crystal & method & remark & result \\
\hline
Cr$_3$Zr gate on a-ZrO$_2$ & r2SCAN with HSE06 band edges & a learned potential made the glass; doubtful & Schottky barrier to the valence band 4.16 eV \\
crystalline Ru$_3$Nb gate on a-HfO$_2$ & r2SCAN with HSE06 band edges & a learned potential made the glass; doubtful & Schottky barrier to the valence band 3.647 eV \\
Os3Ag on amorphous Al2O3 & r2SCAN with HSE06 band edges & a learned potential made the glass; doubtful & Schottky barrier to the valence band 4.189 eV \\
crystalline PtTa gate on a-HfO$_2$, interfacial oxygen 4.5 nm⁻² & r2SCAN with HSE06 band edges & a learned potential made the glass; doubtful & Schottky barrier to the valence band 3.491 eV \\
Nb$_3$Al gate on a-SiO$_2$ & r2SCAN with HSE06 band edges & a learned potential made the glass; doubtful & Schottky barrier to the valence band 5.35 eV \\
largely disordered Hf$_3$Ru gate on a-Al$_2$O$_3$, interfacial oxygen 7 nm⁻² & r2SCAN with HSE06 band edges & a learned potential made the glass; doubtful & Schottky barrier to the valence band 4.82 eV \\
a-Al$_{0.7}$Y$_{0.3}$O$_{1.09}$N$_{0.27}$/GaN stack & r2SCAN with hybrid band edges & a learned potential made the glass & valence band offset (barrier for holes) 0.557 eV \\
crystalline Zr3MoN4 on amorphous Al2O3 & r2SCAN with HSE06 band edges & a learned potential made the glass; doubtful & Schottky barrier to the valence band 5.21 eV \\
Ta$_3$W gate on a-ZrO$_2$ & r2SCAN with HSE06 band edges & a learned potential made the glass; doubtful & Schottky barrier to the valence band 3.998 eV \\
Ni$_3$Re gate on a-Al$_2$O$_3$ & r2SCAN with HSE06 band edges & a learned potential made the glass; doubtful & Schottky barrier to the valence band 3.876 eV \\
RuV gate on a-Al$_2$O$_3$ & r2SCAN with HSE06 band edges & a learned potential made the glass; doubtful & Schottky barrier to the valence band 4.186 eV \\
a-Al$_2$O$_3$/ML WSe$_2$ stack & r2SCAN with hybrid band edges & a learned potential made the glass; this method failed its lab check & valence band offset (barrier for holes) 4.154 eV \\
Ni$_3$Cd gate on a-HfO$_2$ & r2SCAN with HSE06 band edges & a learned potential made the glass; doubtful & Schottky barrier to the valence band 3.907 eV \\
Pt$_3$Re gate on a-SiO$_2$ & r2SCAN with HSE06 band edges & a learned potential made the glass; doubtful & Schottky barrier to the valence band 4.26 eV \\
a-Sc$_{0.7}$Zr$_{0.3}$O$_{1.65}$/4H-SiC stack & r2SCAN with hybrid band edges & a learned potential made the glass & valence band offset (barrier for holes) 2.232 eV \\
amorphous AlDyO3 on GaN & r2SCAN with hybrid band edges & a learned potential made the glass; 4f levels left out & valence band offset (barrier for holes) 1.422 eV \\
largely disordered Ru$_3$Sr gate on a-Al$_2$O$_3$, interfacial oxygen 7 nm⁻² & r2SCAN with HSE06 band edges & a learned potential made the glass; doubtful & Schottky barrier to the valence band 4.584 eV \\
W gate on a-Al$_2$O$_3$ & r2SCAN with HSE06 band edges & a learned potential made the glass; doubtful & Schottky barrier to the valence band 4.34 eV \\
V/Ga$_2$AsSb(110) Schottky contact & r2SCAN with HSE06 band edges & this method failed a lab check: a barrier's change between two contacts on one III–V crystal; this method failed a lab check: a barrier's change between two nitrides or other such compounds on Si or Ge & Schottky barrier to the valence band 0.36 eV \\
crystalline AgIr gate on a-HfSiO$_4$, interfacial oxygen 2 nm⁻² & r2SCAN with HSE06 band edges & a learned potential made the glass; doubtful & Schottky barrier to the valence band 3.238 eV \\
largely disordered Cd gate on a-ZrO$_2$, interfacial oxygen 4.5 nm⁻² & r2SCAN with HSE06 band edges & a learned potential made the glass; doubtful & Schottky barrier to the valence band 3.206 eV \\
largely disordered Pb$_3$Be gate on a-ZrO$_2$, interfacial oxygen 7 nm⁻² & r2SCAN with HSE06 band edges & a learned potential made the glass; doubtful & Schottky barrier to the valence band 3.386 eV \\
monolayer BiOCl on Ga(010) & r2SCAN+rVV10 with HSE06 band edges & this method failed a lab check: a barrier's change between two contacts, against spectra & Schottky barrier to the valence band 3.759 eV \\